First-principles data

Calculations on C14H12BrN5O2 in P-1 with r2SCAN+rVV10 shifted to the HSE06 gap yield a zero-frequency electronic refractive index of 1.85, an optical dielectric constant of 3.42, an index of refraction at 589 nm of 1.94, an optical birefringence (λ → ∞) of 0.428, a Δn at 589 nm of 0.550 and an Abbe number of 10.

With r2SCAN+rVV10 shifted to the HSE06 gap, we obtain for SiP in R-3m, #166 a zero-frequency electronic refractive index of 3.02, an optical dielectric constant of 9.09, an index of refraction at 589 nm of 3.32, an optical birefringence (λ → ∞) of 0.216, a Δn at 589 nm of 0.212 and an energy at which direct absorption first reaches 1 per micrometre of 2.72 eV.

With r2SCAN+rVV10 shifted to the HSE06 gap, we obtain for CuRb5P2 in R-3m, #166 a zero-frequency electronic refractive index of 2.38, an optical dielectric constant of 5.68, an index of refraction at 589 nm of 2.84, an optical birefringence (λ → ∞) of 0.276, a Δn at 589 nm of 0.542 and an energy at which direct absorption first reaches 1 per micrometre of 2.23 eV.

Calculations on Ca10Si3O24S3F2 in P-6, #174 with r2SCAN shifted to the HSE06 gap yield a zero-frequency electronic refractive index of 1.66, an optical dielectric constant of 2.76, an index of refraction at 589 nm of 1.68, an optical birefringence (λ → ∞) of 0.009, a Δn at 589 nm of 0.010 and an Abbe number of 68.